crystal & space group & system & theory & remark & computed band gap E_g [eV] \\
\hline
triclinic C34H30N4S2 & P-1, triclinic & at 4 GPa & DFT (LDA) & - & 0.0 \\
monoclinic SmO2H2Br & P21/m, monoclinic & - & DFT-HSE06 & 4f levels left out & 5.4 \\
orthorhombic RbBi2Cl7 (rubidium bismuth chloride) & Cmmm, orthorhombic & - & DFT-HSE06 & - & 2.6 \\
orthorhombic PbHfS3 (lead hafnium sulfide) & Pnma, orthorhombic & - & DFT-HSE06 & - & 1.7 \\
hexagonal SrNaAsO4 & P61, hexagonal & - & DFT-HSE06 & - & 5.5 \\
monoclinic ordered Ga0.5Al0.5Cl2 & P21/c, monoclinic & - & DFT-HSE06 & - & 5.5 \\
monoclinic K2Sc2PuS6 (potassium scandium plutonium sulfide) & C2/m, monoclinic & - & DFT-HSE06 & - & 1.9 \\
Ni2ZrSnO6 & R3 & spins alternating (0001) planes & DFT-HSE06 & - & 4.7 \\
cubic Zr-Au-In compound Zr6AuIn & Pm-3, cubic & - & DFT-r2SCAN & - & 0.0 \\
monoclinic Sr2In2O5 (strontium indium oxide) & C2/m, monoclinic & (100) surface, 4.8 Å film & HSEsol & - & 2.3 \\
orthorhombic Zn3SeTe2 & Imm2, orthorhombic & - & WC & - & 1.0 \\
TlMoH2Cl8 & P-1 & - & DFT-HSE06 & - & 1.2 \\